Within r2SCAN, K3AgPb2O6 (#12) is found to have a hole effective mass at 13° from [10−1] of 1.6 m₀, a hole effective mass at 9° from [101] of 9.6 m₀ and a hole eff. mass (b direction) of 18 m₀.

β-Al1.5In0.25Ga0.25O3/β-Al1.5In0.5O3 on β-Ga2O3(001) was studied in a dielectric-dependent hybrid + spin-orbit coupling, where its CBM of β-Al1.5In0.5O3 relative to β-Al1.5In0.25Ga0.25O3 equals -0.046 eV, its theoretical E_g(β-Al1.5In0.25Ga0.25O3) equals 6.210 eV and its theoretical E_g(β-Al1.5In0.5O3) equals 6.107 eV.

chalcopyrite CdSiAs2 (I-42d) was studied in derived from HSE06 and from an estimate of the branch point (r²SCAN+rVV10), where its shifted branch-point energy relative to the valence band maximum equals 0.4 eV.

Electrons in La3AsS6 (Cmc21) was studied in HSE06 + spin-orbit coupling, where its maximum power factor divided by relaxation time at 300 K equals 9.1 ×10¹⁰ W/(m K² s), its maximum power factor divided by relaxation time at 600 K equals 14 ×10¹⁰ W/(m K² s) and its maximum power factor divided by relaxation time at 900 K equals 15 ×10¹⁰ W/(m K² s).

Conduction electrons in Mg2TeSe (#8) was studied in r²SCAN + spin-orbit coupling, where its S at carrier concentration 1e+18 cm⁻³ and T = 900 K equals -475 μV/K, its S at carrier concentration 1e+19 cm⁻³ and T = 900 K equals -286 μV/K and its S at carrier concentration 1e+20 cm⁻³ and T = 900 K equals -155 μV/K.

Within r²SCAN with HSE06 band edges, the point defect Ba_Rb in Rb4Mg3H10 (#64) (Wyckoff position 8f (0, 0.04, 0.36), chemical potentials set by the host's decomposition products) (remark: further charges may be stable) is found to have a defect formation energy of the +1 charge state for E_F at the valence band edge of -2.67 eV and a defect formation energy of the -1 charge state for E_F at the valence band edge of 5.81 eV.

SrAg10Ga2 (#69) was studied in r2SCAN, where its reflectance at 450 nm equals 72 %, its reflectance at 550 nm equals 79 %, its reflectance at 633 nm equals 81 % and its reflectance at 650 nm equals 82 %.

Within r²SCAN+rVV10, the (130) surface of InSi2P (Pmm2) is found to have a specific surface energy of 1.2 J/m2.